{"formula": "Hf2NiSi2", "sg": "P4/mbm", "xc": "MACE-MPA-0 (machine-learned potential)", "conventional cell volume (10 atoms) [Å³]": 156.3}
{"formula": "SrSnP2O8", "sg": "C2/m", "xc": "GGA-PBEsol", "conventional cell volume (24 atoms) [Å³]": 319.5, "volume per atom [Å³]": 13.31}
{"formula": "LaOBr", "sg": "P4/nmm", "xc": "optB86b-vdW", "conventional cell volume [Å³]": 126.8, "number of atoms in the cell": 6}
{"formula": "TaW2Ge6", "sg": "C222", "xc": "PET-OMat-S (machine-learned potential)", "conventional cell volume (Z = 2) [Å³]": 284.1}
{"formula": "WSi2C3", "sg": "P63mc", "xc": "MACE-MPA-0 (machine-learned potential)", "conventional cell volume [Å³]": 134.3, "number of formula units Z": 2}
{"formula": "Cu2Al", "sg": "I41/amd", "xc": "r2SCAN+D3(BJ)-ATM", "conventional cell volume (Z = 8) [Å³]": 293.5}
{"formula": "RbCoCrF6", "sg": "F-43m", "xc": "r²SCAN", "conventional cell volume [Å³]": 504.0, "number of formula units Z": 4}
{"formula": "LuAlF6", "sg": "R-3", "xc": "r²SCAN", "conventional cell volume (hexagonal axes) [Å³]": 340.8, "number of atoms in the cell": 24}
{"formula": "AuAlTe2", "sg": "P3m1", "xc": "PET-OMat-S (machine-learned potential)", "conventional cell volume (4 atoms) [Å³]": 126.5, "volume per atom [Å³]": 31.62}
{"formula": "TaWCo6", "sg": "P-6m2", "xc": "GGA-PBE", "conventional cell volume (8 atoms) [Å³]": 94.38}
{"formula": "NpAs2", "sg": "P4/nmm", "xc": "DFT-LDA", "conventional cell volume (Z = 2) [Å³]": 117.9}
{"formula": "InGaTe3", "sg": "Cmc21", "xc": "DFT-LDA", "conventional cell volume (20 atoms) [Å³]": 608.9, "volume per atom [Å³]": 30.44}